At the PET-MAD-S 1.6 (machine-learned potential) level, Zr5Bi (space group Cmmm) shows a unit cell volume of 278.5 Å³ and a number of atoms in the cell of 12.
At the PBEsol level, monoclinic CuAlSSe (space group Cc, #9) shows a unit cell volume (Z = 4) of 315.5 Å³.
According to mBEEF, tetragonal ZrV₂N₃ (space group P4/nmm, #129) has a unit cell volume of 120.2 Å³ and a number of formula units Z of 2.
According to r2SCAN+rVV10, rhombohedral Cs₂NaSb (space group R3m, #160) has a unit cell volume (hexagonal axes, 12 atoms) of 522.4 Å³.
At the GFN1-xTB (tight binding) level, WTiSSe3 (space group P3m1) shows a unit cell volume (Z = 1) of 109.1 Å³.
At the PET-OMat-S (machine-learned potential) level, tetragonal VRuCo₂ (space group P4/mmm, #123) shows a unit cell volume (4 atoms) of 47.22 Å³.
At the optB88-vdW level, rhombohedral GaAl₆As₆Bi (space group R3m, #160) shows a unit cell volume (hexagonal axes) of 1047 Å³ and a number of formula units Z of 3.
At the PBEsol level, tetragonal Ta₈V (space group I4/mmm, #139) shows a unit cell volume of 309.7 Å³ and a number of formula units Z of 2.
According to r2SCAN, rhombohedral Zr₆H₇ (space group R3m, #160) has a unit cell volume (hexagonal axes, Z = 3) of 488.3 Å³.
According to SevenNet-l3i5 (machine-learned potential), tetragonal Ti₅In₂Sn (space group I4/mmm, #139) has a unit cell volume (Z = 2) of 297.1 Å³ and a volume per atom of 18.57 Å³.
At the PBEsol level, orthorhombic Ca₃SeC₃ (space group Cmmm, #65) shows a unit cell volume of 287.2 Å³ and a number of atoms in the cell of 14.
According to SevenNet-l3i5+D3(BJ) (machine-learned potential), orthorhombic Ba₂Pb₂Hf₂ZrTiO₁₂ (space group Fmmm, #69) has a unit cell volume of 1125 Å³ and a number of formula units Z of 4.
According to r2SCAN, orthorhombic TaFeSi (space group Pnma, #62) has a unit cell volume of 163.3 Å³ and a number of atoms in the cell of 12.
At the r2SCAN level, orthorhombic Cs₂AgVS₄ (space group Fddd, #70) shows a unit cell volume (64 atoms) of 1995 Å³.
According to r2SCAN+D4, monoclinic KYbSiS₄ (space group P2₁, #4) has a unit cell volume (Z = 2) of 337.8 Å³.
At the MACE-MPA-0 (machine-learned potential) level, monoclinic La₂MnAlO₆ (space group C2/m, #12) shows a unit cell volume of 239.1 Å³, a number of formula units Z of 2 and a volume per atom of 11.96 Å³.
According to r2SCAN, AcBr2I (space group Cmcm) has a unit cell volume (16 atoms) of 558.4 Å³ and a volume per atom of 34.90 Å³.
According to r2SCAN+rVV10, tetragonal PaAs₂ (space group P4/nmm, #129) has a unit cell volume of 129.6 Å³, a number of atoms in the cell of 6 and a volume per atom of 21.60 Å³.
According to vdW-DF3-opt2, monoclinic Mg₇Si₄O₁₄(OH)₂ (space group C2, #5) has a unit cell volume of 545.2 Å³ and a number of formula units Z of 2.
At the PBEsol level, tetragonal Pt₁₂SiGe₃ (space group P-42m, #111) shows a unit cell volume of 238.4 Å³ and a number of formula units Z of 1.
According to r2SCAN, rhombohedral LiZn₂ScS₄ (space group R-3m, #166) has a unit cell volume (hexagonal axes, 24 atoms) of 455.8 Å³.
At the r2SCAN+rVV10 level, monoclinic ZnWS₄ (space group P2/c, #13) shows a unit cell volume (Z = 2) of 246.8 Å³.
According to PET-OMAD-S (machine-learned potential), cubic CdRh₂In (space group Fm-3m, #225) has a unit cell volume (16 atoms) of 256.6 Å³.
According to PBE, tetragonal CsMnAs (space group P4/nmm, #129) has a unit cell volume of 224.2 Å³, a number of formula units Z of 2 and a volume per atom of 37.37 Å³.
At the HSE06 level, orthorhombic Pt₆Cu₂Zn (space group Fmmm, #69) shows a unit cell volume (Z = 4) of 513.4 Å³ and a volume per atom of 14.26 Å³.
According to MACE-MPA-0 (machine-learned potential), rock-salt tin monoselenide (space group Fm-3m, #225) has a unit cell volume of 221.0 Å³, a number of atoms in the cell of 8 and a volume per atom of 27.62 Å³.
At the PBEsol+U level, Ba2SnTiO6 (space group Amm2) shows a unit cell volume of 271.6 Å³, a number of formula units Z of 2 and a volume per atom of 13.58 Å³.
At the PBEsol level, V4GeSn3 (space group Cm) shows a unit cell volume (16 atoms) of 302.2 Å³.
At the r2SCAN+U level, cubic SrCu₃O₄ (space group Pm-3n, #223) shows a unit cell volume of 183.2 Å³ and a number of formula units Z of 2.
At the r2SCAN level, monoclinic Al₂SnO₅ (space group Cm, #8) shows a unit cell volume of 194.2 Å³ and a number of atoms in the cell of 16.
At the r2SCAN+U+rVV10 level, orthorhombic Cr₂TaO₆ (space group Pbcn, #60) shows a unit cell volume (Z = 4) of 367.2 Å³ and a volume per atom of 10.20 Å³.
At the PBEsol level, orthorhombic La₃InGa (space group Fmmm, #69) shows a unit cell volume (Z = 8) of 1152 Å³.